First-principles data

With r²SCAN, we obtain for Ce2ThO6 (space group I4/mmm) an energy above the ground-state hull of 8 meV atom⁻¹, an E_coh per atom of 7.31 eV atom⁻¹, a theoretical density of 8.12 g/cc and a ΔHf (incl. SOC) of -3.872 eV atom⁻¹.
With r²SCAN, we obtain for Cm2MoN4 (space group Fddd) an energy above the ground-state hull of 0.0 meV atom⁻¹, an E_coh per atom of 5.85 eV atom⁻¹, a theoretical density of 9.83 g/cc, a total magnetic moment of 0.00 μB per formula unit and a ΔHf (incl. SOC) of -1.220 eV atom⁻¹.
Calculations on LiMnH4P4O14 (space group P-1) with r2SCAN+U+rVV10 yield an energy above the ground-state hull of 13 meV atom⁻¹ and a theoretical density of 2.76 g/cc.
Calculations on C18H14F2N2Si (space group P-1) with r2SCAN+rVV10 yield an energy above the ground-state hull of 256 meV atom⁻¹, an E_coh per atom of 5.25 eV atom⁻¹ and a theoretical density of 1.46 g/cc.
With r2SCAN+rVV10, we obtain for MgCd2Br6 (space group C2/m) an energy above the ground-state hull of 5 meV atom⁻¹, an E_coh per atom of 2.75 eV atom⁻¹ and a theoretical density of 4.78 g/cc.
With r²SCAN, we obtain for Hg3BeS4 (space group I-42m) an energy above the ground-state hull of 50 meV atom⁻¹, an E_coh per atom of 2.56 eV atom⁻¹, a theoretical density of 6.84 g/cc and a ΔHf (incl. SOC) of -0.447 eV atom⁻¹.
With r²SCAN, we obtain for FrPd2F5 (space group Imma) an energy above the ground-state hull of 0.0 meV atom⁻¹, a theoretical density of 6.23 g/cc and a ΔHf (incl. SOC) of -1.858 eV atom⁻¹.
Calculations on pyrite-type SnO2 with r²SCAN yield an energy above the ground-state hull of 99 meV atom⁻¹, an E_coh per atom of 4.75 eV atom⁻¹, a theoretical density of 7.54 g/cc and a ΔHf (incl. SOC) of -1.762 eV atom⁻¹. Measurements on SnO2 (P42/mnm) find a cohesive energy of 4.7714 eV per atom (atomisation enthalpy at 298 K) and a formation enthalpy of -577.6 kJ/mol, or -1.995 eV/atom (298 K). Measurements on SnO2 (cassiterite, P42/mnm) find a density of 6.95 g/cm³ (single crystal).
Calculations on C11H12Cl3NO3 (space group P-1) with r2SCAN+rVV10 yield an energy above the ground-state hull of 272 meV atom⁻¹, an E_coh per atom of 4.64 eV atom⁻¹ and a theoretical density of 1.57 g/cc.
Calculations on sarcopside Fe3(PO4)2 (space group P21/c) with r2SCAN+U yield an energy above the ground-state hull of 0.0 meV atom⁻¹ and a theoretical density of 3.91 g/cc. Measurements on it find a density of 3.94 g/cm³ (sarcopside, calculated from X-ray cell).
Calculations on Pr12C6I17 (space group C2/c) with r2SCAN+rVV10 (remark: 4f levels left out) yield an energy above the ground-state hull of 0.0 meV atom⁻¹ and a theoretical density of 5.45 g/cc.
Calculations on TlFeW2O8 (space group P-3m1) with r2SCAN+U yield an energy above the ground-state hull of 45 meV atom⁻¹ and a theoretical density of 6.01 g/cc.
Calculations on Fr2(NH3)H2 (space group Cm) with r²SCAN yield an energy above the ground-state hull of 15 meV atom⁻¹, a theoretical density of 4.39 g/cc and a ΔHf (incl. SOC) of -0.250 eV atom⁻¹.
With r2SCAN+rVV10, we obtain for CH6N6O (space group P21/c) an energy above the ground-state hull of 215 meV atom⁻¹, an E_coh per atom of 4.00 eV atom⁻¹ and a theoretical density of 1.76 g/cc.
With r²SCAN, we obtain for In2O3 (space group Pbca) an energy above the ground-state hull of 32 meV atom⁻¹, an E_coh per atom of 4.48 eV atom⁻¹ and a theoretical density of 7.36 g/cc. In the lab, In2O3 (Ia-3) shows a cohesive energy of 4.49 eV per atom. In the lab, In2O3 (phase not stated) shows a density of 7.179 g/cm³ (cubic).
With r2SCAN+rVV10, we obtain for C8H20Br2CoO6 (space group P-1) an energy above the ground-state hull of 161 meV atom⁻¹, an E_coh per atom of 4.10 eV atom⁻¹ and a theoretical density of 2.08 g/cc.
Calculations on Pb3O2(CO3) (space group Pnma) with r2SCAN+rVV10 yield an energy above the ground-state hull of 9 meV atom⁻¹, an E_coh per atom of 4.89 eV atom⁻¹, a theoretical density of 8.30 g/cc and a ΔHf (incl. SOC) of -1.332 eV atom⁻¹. Experiment gives Pb3O2(CO3) (Pnma) a formation enthalpy of -273 kcal/mol (298 K).
Calculations on low-cristobalite AlPO4 (space group C2221) with r²SCAN yield an energy above the ground-state hull of 8 meV atom⁻¹, an E_coh per atom of 5.91 eV atom⁻¹ and a theoretical density of 2.29 g/cc. Experiment gives AlPO4 (C2221) a density of 2.28 g/cm³ (orthorhombic (pseudotetragonal), calculated from X-ray cell).
Calculations on Sr2PdHfO6 (space group Fm-3m) with r²SCAN yield an energy above the ground-state hull of 14 meV atom⁻¹, an E_coh per atom of 5.74 eV atom⁻¹, a theoretical density of 7.16 g/cc and a ΔHf (incl. SOC) of -2.634 eV atom⁻¹.
With r2SCAN+rVV10, we obtain for Cs2TcIBr5 (space group I4mm) an energy above the ground-state hull of 6 meV atom⁻¹, an E_coh per atom of 3.20 eV atom⁻¹, a theoretical density of 4.71 g/cc and a ΔHf (incl. SOC) of -1.295 eV atom⁻¹.
Calculations on TlEuI3 (space group Cmcm) with r2SCAN+rVV10 yield an energy above the ground-state hull of 0.0 meV atom⁻¹, an E_coh per atom of 3.23 eV atom⁻¹, a theoretical density of 5.95 g/cc and a ΔHf (incl. SOC) of -1.355 eV atom⁻¹.
With r2SCAN+rVV10, we obtain for Sr5Sb2O2 (space group Ima2) an energy above the ground-state hull of 69 meV atom⁻¹, an E_coh per atom of 4.38 eV atom⁻¹, a theoretical density of 4.51 g/cc and a ΔHf (incl. SOC) of -2.042 eV atom⁻¹.
Calculations on Np2BrF6 (space group C2/m) with r²SCAN yield an energy above the ground-state hull of 41 meV atom⁻¹, an E_coh per atom of 5.43 eV atom⁻¹, a theoretical density of 7.68 g/cc and a ΔHf (incl. SOC) of -3.702 eV atom⁻¹.
Calculations on LiTlScBr5 (space group C2/c) with r2SCAN+rVV10 yield an energy above the ground-state hull of 43 meV atom⁻¹, an E_coh per atom of 3.57 eV atom⁻¹, a theoretical density of 4.49 g/cc and a ΔHf (incl. SOC) of -1.591 eV atom⁻¹.